Computed values

## barium orthoplumbate (Ba₂PbO₄) (space group Pbam, orthorhombic)
DFT (PBEsol) results
remark: without LO-TO splitting
top zone-centre optical mode: 495 cm-1

## CaPdAg4 (space group F-43m)
PET-OMAD-S (machine-learned potential) results
remark: without LO-TO splitting
top zone-centre optical mode: 269 cm-1

## L12 PtPd₃
HSE06 hybrid DFT results
remark: without LO-TO splitting
top zone-centre optical mode: 219 cm-1

## CaY₂Pt₂Au (space group I4mm, tetragonal)
r2SCAN meta-GGA results
remark: without LO-TO splitting
top zone-centre optical mode: 208 cm-1

## Ga₃Al₂P₂Sb₃ (space group R3m, rhombohedral)
DFT (PBEsol) results
remark: without LO-TO splitting
top zone-centre optical mode: 415 cm-1

## CdCo₂F₆ (space group P-31m, trigonal)
r2SCAN+U results
remark: without LO-TO splitting
top zone-centre optical mode: 478 cm-1

## 1T-HfSe2 (space group P-3m1)
rev-vdW-DF2 results
remark: without LO-TO splitting
top zone-centre optical mode: 214 cm-1

## Cu3Au-type MnNi₃, +2% uniaxial strain along [001], other dimensions held
DFT (PBEsol) results
remark: without LO-TO splitting
top zone-centre optical mode: 291 cm-1